r2SCAN+rVV10 with HSE06 band edges gives ZrNCl monolayer contacted by Sb(0001) (remark: this method failed a lab check: a barrier's change between two contacts, against spectra) an electron Schottky barrier of 0.227 eV and a hole Schottky barrier of 2.655 eV.